Crystal & Space group & Method & Result \\
\hline
Ag-Au-Sn compound Ag2Au3Sn & P1 & DFT-PBEsol & volume of the conventional unit cell (6 atoms) 106.4 Å³ \\
fluorite-type SiO2 & Fm-3m & DFT (LDA) & volume of the conventional unit cell 93.23 Å³; number of atoms in the cell 12 \\
chalcopyrite-type ZnGeP2 & - & r2SCANh & volume of the conventional unit cell (16 atoms) 317.4 Å³; volume per atom 19.84 Å³ \\
gallium aluminum phosphide Ga5AlP6 & Cm & GFN1-xTB (tight binding) & volume of the conventional unit cell (24 atoms) 535.3 Å³ \\
CsGeO & I4/mmm & DFT-r2SCAN & volume of the conventional unit cell (Z = 4) 377.6 Å³; volume per atom 31.47 Å³ \\
C2H11N2O4P & P21/c & r2SCAN+rVV10 & volume of the conventional unit cell (80 atoms) 646.4 Å³; volume per atom 8.080 Å³ \\
lead manganese chloride PbMn2Cl6 & P-31m & DFT-PBEsol & volume of the conventional unit cell 222.7 Å³; number of atoms in the cell 9; volume per atom 24.74 Å³ \\
RbC2O2 & C2/m & DFT-PBEsol & volume of the conventional unit cell 334.1 Å³; number of formula units Z 4; volume per atom 16.70 Å³ \\
calcium nickel silicide CaNi2Si2 & I4/mmm & AM05 & volume of the conventional unit cell 148.7 Å³; number of formula units Z 2; volume per atom 14.87 Å³ \\
Hf6C5As2 & P-3m1 & r2SCAN+rVV10 & volume of the conventional unit cell (13 atoms) 182.7 Å³ \\
BaBePH & P3m1 & DFT-r2SCAN & volume of the conventional unit cell (Z = 1) 69.68 Å³ \\
niobium sulfide NbS2 & R-3m & DFT (LDA) & volume of the conventional unit cell (hexagonal axes, 9 atoms) 165.5 Å³ \\
Sc2InAlN4 & R3m & vdW-DF-cx & volume of the conventional unit cell (hexagonal axes, 24 atoms) 261.5 Å³; volume per atom 10.90 Å³ \\
NbFe2Co8 & C2/m & PET-OMat-S (machine-learned potential) & volume of the conventional unit cell (22 atoms) 254.1 Å³; volume per atom 11.55 Å³ \\
gadolinium bismuth iron oxide GdBi3Fe4O12 & Pm & DFT-r2SCAN & volume of the conventional unit cell 236.6 Å³; number of formula units Z 1; volume per atom 11.83 Å³ \\
TlAgB2Br8 & R-3 & r2SCAN+rVV10 & volume of the conventional unit cell (hexagonal axes) 949.7 Å³; number of atoms in the cell 36 \\
KNpF6 & Fm-3m & DFT-r2SCAN & volume of the conventional unit cell (32 atoms) 835.5 Å³ \\
Al2BN2Sb & P3m1 & r2SCAN-L & volume of the conventional unit cell (Z = 2) 161.4 Å³ \\
cesium tin hydride CsSnH & Ama2 & AM05 & volume of the conventional unit cell 408.6 Å³; number of formula units Z 4 \\
CsCl-type RuSi & - & MS2 & volume of the conventional unit cell 24.84 Å³; number of formula units Z 1 \\
SnGeS2 & P2/m & rev-vdW-DF2 & volume of the conventional unit cell 184.5 Å³; number of formula units Z 2 \\
scandium ruthenium silicide Sc2RuSi2 & C2/m & DFT-PBEsol & volume of the conventional unit cell (20 atoms) 336.0 Å³ \\
Rb2Cd8AsP5 & P2/m & DFT-PBE & volume of the conventional unit cell 422.3 Å³; number of formula units Z 1 \\
Sc3O2N & Immm & DFT-r2SCAN & volume of the conventional unit cell 133.2 Å³; number of formula units Z 2 \\